Computed values

Within r²SCAN, amorphous Lu2O3 on InGaSb2 (remark: a learned potential made the glass; this method failed its lab check) is found to have an insulator density of 9.266 g/cc and a relative permittivity of the insulating film at optical frequencies of 3.665.